According to DFT-r2SCAN, BGe₂Ru₃Zr₃ (P6̄2m) has a plasma energy of 3.53 eV, a square root of the mean-square Fermi velocity of 4.58 ×10⁵ m/s, a ρ·λ of 18.7 ×10⁻¹⁶ Ω m², a ħω_p,min of 1.34 eV, a maximum plasma frequency of 5.81 eV and a ρλ product along the best axis of 6.96 ×10⁻¹⁶ Ω m².
At the DFT-r2SCAN level, AuIrZn₂ (P4/mmm) shows a plasma energy of 5.82 eV, a square root of the mean-square Fermi velocity of 9.68 ×10⁵ m/s, a ρ·λ of 14.6 ×10⁻¹⁶ Ω m², a ħω_p,min of 5.34 eV, a maximum plasma frequency of 6.04 eV and a ρλ product along the best axis of 13.2 ×10⁻¹⁶ Ω m².
At the DFT-r2SCAN level, Ag₂Zr (Cmcm) shows a plasma energy of 3.15 eV, a square root of the mean-square Fermi velocity of 5.08 ×10⁵ m/s, a ρ·λ of 25.8 ×10⁻¹⁶ Ω m², a ħω_p,min of 2.34 eV, a maximum plasma frequency of 4.12 eV and a ρλ product along the best axis of 15.8 ×10⁻¹⁶ Ω m².
At the DFT-r2SCAN level, EuO₄Os (P1̄) shows a plasma energy of 0.44 eV, a square root of the mean-square Fermi velocity of 0.51 ×10⁵ m/s, a ρ·λ of 149 ×10⁻¹⁶ Ω m², a ħω_p,min of 0.41 eV, a maximum plasma frequency of 0.48 eV and a ρλ product along the best axis of 133 ×10⁻¹⁶ Ω m².
At the DFT-r2SCAN level, H₂Li₂Pd (I4/mmm) shows a plasma energy of 3.28 eV, a square root of the mean-square Fermi velocity of 7.89 ×10⁵ m/s, a ρ·λ of 37.4 ×10⁻¹⁶ Ω m², a ħω_p,min of 0.92 eV, a maximum plasma frequency of 3.97 eV and a ρλ product along the best axis of 25.6 ×10⁻¹⁶ Ω m².
According to r²SCAN+rVV10, AuSn₄Te₅ (I4/mmm) has a plasma energy of 3.76 eV, a square root of the mean-square Fermi velocity of 7.08 ×10⁵ m/s, a ρ·λ of 25.5 ×10⁻¹⁶ Ω m², a ħω_p,min of 3.08 eV, a maximum plasma frequency of 4.83 eV and a ρλ product along the best axis of 16.8 ×10⁻¹⁶ Ω m².
According to DFT-r2SCAN, TbAl3 (R-3m) has a plasma energy of 3.85 eV, a square root of the mean-square Fermi velocity of 6.51 ×10⁵ m/s, a ρ·λ of 23.1 ×10⁻¹⁶ Ω m², a ħω_p,min of 3.76 eV, a maximum plasma frequency of 4.02 eV and a ρλ product along the best axis of 22.0 ×10⁻¹⁶ Ω m².
At the DFT-r2SCAN level, Hf3Mn2Cu (P4/mmm) shows a plasma energy of 4.78 eV, a square root of the mean-square Fermi velocity of 4.13 ×10⁵ m/s, a ρ·λ of 9.83 ×10⁻¹⁶ Ω m², a ħω_p,min of 4.02 eV, a maximum plasma frequency of 5.11 eV and a ρλ product along the best axis of 8.22 ×10⁻¹⁶ Ω m².
At the DFT-r2SCAN level, NRhTi₃ (Cmcm) shows a plasma energy of 2.61 eV, a square root of the mean-square Fermi velocity of 3.04 ×10⁵ m/s, a ρ·λ of 23.1 ×10⁻¹⁶ Ω m², a ħω_p,min of 1.98 eV, a maximum plasma frequency of 2.97 eV and a ρλ product along the best axis of 18.2 ×10⁻¹⁶ Ω m².
According to DFT-r2SCAN, YMgIn (P63/mmc) has a plasma energy of 3.04 eV, a square root of the mean-square Fermi velocity of 3.93 ×10⁵ m/s, a ρ·λ of 26.2 ×10⁻¹⁶ Ω m², a ħω_p,min of 2.27 eV, a maximum plasma frequency of 3.36 eV and a ρλ product along the best axis of 22.8 ×10⁻¹⁶ Ω m².
At the DFT-r2SCAN level, RhZn (Pm3̄m) shows a plasma energy of 7.38 eV, a square root of the mean-square Fermi velocity of 7.89 ×10⁵ m/s and a ρ·λ of 7.34 ×10⁻¹⁶ Ω m².
At the DFT-r2SCAN level, YPt2O4 (I41/a) shows a plasma energy of 3.64 eV, a square root of the mean-square Fermi velocity of 5.14 ×10⁵ m/s, a ρ·λ of 26.7 ×10⁻¹⁶ Ω m², a ħω_p,min of 0.30 eV, a maximum plasma frequency of 4.46 eV and a ρλ product along the best axis of 18.0 ×10⁻¹⁶ Ω m².
At the DFT-r2SCAN level, Bi₂O₈RuY (Cmmm) shows a plasma energy of 1.64 eV, a square root of the mean-square Fermi velocity of 3.68 ×10⁵ m/s, a ρ·λ of 74.8 ×10⁻¹⁶ Ω m², a ħω_p,min of 1.14 eV, a maximum plasma frequency of 2.12 eV and a ρλ product along the best axis of 57.3 ×10⁻¹⁶ Ω m².
At the DFT-r2SCAN level, La₃Pt (Pnma) shows a plasma energy of 2.05 eV, a square root of the mean-square Fermi velocity of 2.53 ×10⁵ m/s, a ρ·λ of 31.6 ×10⁻¹⁶ Ω m², a ħω_p,min of 2.01 eV, a maximum plasma frequency of 2.08 eV and a ρλ product along the best axis of 30.1 ×10⁻¹⁶ Ω m².
At the DFT-r2SCAN level, NbMoSi4 (P2) shows a plasma energy of 2.10 eV, a square root of the mean-square Fermi velocity of 2.89 ×10⁵ m/s, a ρ·λ of 37.1 ×10⁻¹⁶ Ω m², a ħω_p,min of 1.81 eV, a maximum plasma frequency of 2.23 eV and a ρλ product along the best axis of 31.9 ×10⁻¹⁶ Ω m².
According to DFT-r2SCAN, Hf₂NbZn₆ (P6/mmm) has a plasma energy of 3.54 eV, a square root of the mean-square Fermi velocity of 3.63 ×10⁵ m/s, a ρ·λ of 15.2 ×10⁻¹⁶ Ω m², a ħω_p,min of 3.08 eV, a maximum plasma frequency of 4.30 eV and a ρλ product along the best axis of 10.5 ×10⁻¹⁶ Ω m².
According to DFT-r2SCAN, As₃AuHfLa (P2₁/m) has a plasma energy of 2.64 eV, a square root of the mean-square Fermi velocity of 4.44 ×10⁵ m/s, a ρ·λ of 32.2 ×10⁻¹⁶ Ω m², a ħω_p,min of 2.08 eV, a maximum plasma frequency of 3.43 eV and a ρλ product along the best axis of 18.8 ×10⁻¹⁶ Ω m².
At the DFT-r2SCAN level, chi-phase Re₂₄Sc₅ shows a plasma energy of 1.66 eV, a square root of the mean-square Fermi velocity of 1.86 ×10⁵ m/s and a ρ·λ of 36.0 ×10⁻¹⁶ Ω m².
According to DFT-r2SCAN, Ba2PtInO6 (Fm-3m) has a plasma energy of 1.49 eV, a square root of the mean-square Fermi velocity of 1.56 ×10⁵ m/s, a ρ·λ of 36.1 ×10⁻¹⁶ Ω m² and a current spin polarization of -100 %.
According to DFT-r2SCAN, La2Co2Ag (Cmmm) has a plasma energy of 2.62 eV, a square root of the mean-square Fermi velocity of 3.36 ×10⁵ m/s, a ρ·λ of 26.2 ×10⁻¹⁶ Ω m², a ħω_p,min of 2.15 eV, a maximum plasma frequency of 2.99 eV and a ρλ product along the best axis of 20.6 ×10⁻¹⁶ Ω m².
According to DFT-r2SCAN, Co₂Fe₃Ir₃ (Pmmm) has a plasma energy of 4.94 eV, a square root of the mean-square Fermi velocity of 4.63 ×10⁵ m/s, a ρ·λ of 10.8 ×10⁻¹⁶ Ω m², a ħω_p,min of 4.61 eV, a maximum plasma frequency of 5.27 eV and a ρλ product along the best axis of 9.42 ×10⁻¹⁶ Ω m².
At the DFT-r2SCAN level, Ga₄NiRh₂Sr (R3̄m) shows a plasma energy of 4.34 eV, a square root of the mean-square Fermi velocity of 5.51 ×10⁵ m/s, a ρ·λ of 16.9 ×10⁻¹⁶ Ω m², a ħω_p,min of 1.64 eV, a maximum plasma frequency of 5.19 eV and a ρλ product along the best axis of 12.4 ×10⁻¹⁶ Ω m².
At the DFT-r2SCAN level, FeRh12Pt3 (P4/mmm) shows a plasma energy of 5.57 eV, a square root of the mean-square Fermi velocity of 3.52 ×10⁵ m/s, a ρ·λ of 6.19 ×10⁻¹⁶ Ω m², a ħω_p,min of 4.71 eV, a maximum plasma frequency of 5.95 eV and a ρλ product along the best axis of 5.57 ×10⁻¹⁶ Ω m².
According to DFT-r2SCAN, InRh₄Zn₃ (R3̄m) has a plasma energy of 5.90 eV, a square root of the mean-square Fermi velocity of 6.96 ×10⁵ m/s, a ρ·λ of 10.5 ×10⁻¹⁶ Ω m², a ħω_p,min of 5.60 eV, a maximum plasma frequency of 6.04 eV and a ρλ product along the best axis of 10.1 ×10⁻¹⁶ Ω m².